Calculated properties

Task: estimate the r²SCAN result for the V-Fe-Rh compound V2FeRh in P4/mmm, #123.
Answer: cell volume V (Z = 1) 52.80 Å³ and volume per atom 13.20 Å³

Task: estimate the HSE06+D3(BJ) result for TaPtS4 (tantalum platinum sulfide) in P2/m, #10.
Answer: unit-cell volume 111.5 Å³ and number of formula units Z 1

Task: estimate the HSEsol result for GdHf6TaO16 (gadolinium hafnium tantalum oxide) in P1, #1.
Answer: conventional cell volume 275.0 Å³ and number of formula units Z 1

Task: estimate the r²SCANh result for Bi15ScO24 (bismuth scandium oxide) in P1, #1.
Answer: cell volume V 716.0 Å³ and number of formula units Z 1

Task: estimate the r²SCAN result for Mn22CoB6 in C2.
Answer: volume of the unit cell 644.4 Å³ and number of atoms in the cell 58

Task: estimate the HSE result for PbGeSi in P-3m1, #164.
Answer: volume of the conventional unit cell 161.7 Å³, number of formula units Z 2 and volume per atom 26.95 Å³

Q: What does MACE-MPA-0 (machine-learned potential) give for the Ni-Cu-Zn compound Ni2CuZn3 in P4/mmm, #123?
A: The cell volume (Z = 1) is 74.31 Å³ and the volume per atom is 12.39 Å³.

Task: estimate the GGA-PBEsol result for AuPdSrAsSb in P4/nmm, #129.
Answer: volume of the conventional unit cell 223.2 Å³ and number of atoms in the cell 10

Task: estimate the GGA-PBEsol result for the Sc-Ir-Cd compound Sc3Ir2Cd3 in P-62m, #189.
Answer: cell volume (8 atoms) 151.3 Å³

Task: estimate the r²SCAN+rVV10 result for Y4GaSe8 in F-43m.
Answer: unit cell volume (Z = 4) 1472 Å³

Q: What does r²SCAN give for Zr2SiAsSe2 in P21/m, #11?
A: The unit cell volume is 230.2 Å³ and the number of atoms in the cell is 12.

Task: estimate the MACE-MPA-0 (machine-learned potential) result for PbSi9 (lead silicide) in I-4m2, #119.
Answer: unit cell volume 443.4 Å³ and number of formula units Z 2

Q: What does rVV10 give for Zr4TaS10 (zirconium tantalum sulfide) in C2/m, #12?
A: The unit cell volume (Z = 2) is 670.6 Å³.

Task: estimate the r²SCAN+rVV10 result for Er3CuGeS7 in P63.
Answer: unit cell volume 471.4 Å³ and number of formula units Z 2

Task: estimate the r²SCAN result for Li3InP2 in I-42d.
Answer: conventional cell volume (Z = 4) 433.2 Å³

Q: What does LDA give for HfIn3N4 (hafnium indium nitride) in Pm-3m, #221?
A: The unit cell volume is 98.05 Å³ and the number of atoms in the cell is 8.

Q: What does r²SCAN+rVV10 give for SnMo2O5 (tin molybdenum oxide) in Pmmm, #47?
A: The conventional cell volume is 97.44 Å³, the number of atoms in the cell is 8 and the volume per atom is 12.18 Å³.

Task: estimate the CAM-B3LYP result for SrCaMgTe3 in C2/c.
Answer: conventional cell volume (24 atoms) 780.1 Å³ and volume per atom 32.50 Å³

Task: estimate the LDA result for Cs2TlNiF6 in Fm-3m.
Answer: volume of the unit cell (40 atoms) 659.8 Å³

Task: estimate the PET-OMat-S+D3(BJ) (machine-learned potential) result for wurtzite BP.
Answer: volume of the unit cell 45.78 Å³, number of atoms in the cell 4 and volume per atom 11.45 Å³

Task: estimate the GGA-PBEsol result for SnHg3Hf4O12 (tin mercury hafnium oxide) in Im-3, #204.
Answer: unit cell volume 516.5 Å³ and number of atoms in the cell 40

Q: What does SG4 give for Hf2MoGe2 (hafnium molybdenum germanide) in P4/mbm, #127?
A: The unit cell volume is 170.3 Å³ and the number of formula units Z is 2.

Task: estimate the r²SCAN+rVV10 result for InGeSbO6 in P321, #150.
Answer: cell volume (Z = 3) 298.6 Å³ and volume per atom 11.06 Å³

Q: What does optB86b-vdW give for Mo4W3Al in Pmmm?
A: The unit cell volume (8 atoms) is 124.8 Å³.

Task: estimate the optB88-vdW result for Sb6S3Se2Te4 in Cm.
Answer: volume of the unit cell (Z = 2) 918.8 Å³ and volume per atom 30.63 Å³

Q: What does GGA-PBEsol give for HfSn3O8 (hafnium tin oxide) in P-4m2, #115?
A: The unit cell volume is 135.5 Å³ and the number of atoms in the cell is 12.

Task: estimate the r²SCAN+D3(BJ) result for SrRu2Si2 (strontium ruthenium silicide) in I4/mmm, #139.
Answer: unit cell volume 178.6 Å³ and number of formula units Z 2

Q: What does PBE+U give for Mn2BiCl (manganese bismuth chloride) in P-6m2, #187?
A: The volume of the unit cell (Z = 1) is 105.3 Å³.

Task: estimate the GGA-PBEsol result for CsCo2Se2 (cesium cobalt selenide) in I4/mmm, #139.
Answer: unit-cell volume 208.9 Å³, number of atoms in the cell 10 and volume per atom 20.89 Å³

Task: estimate the r²SCAN result for Bi2Ba3TeO9 in P-3c1, #165.
Answer: cell volume V 495.3 Å³, number of formula units Z 2 and volume per atom 16.51 Å³

Q: What does rVV10 give for Zr2HfS2Te3Se in Cm, #8?
A: The volume of the conventional unit cell is 513.3 Å³ and the number of atoms in the cell is 18.

Q: What does r²SCAN give for ZnSr3N2O in P4/mmm, #123?
A: The unit cell volume (Z = 1) is 129.5 Å³.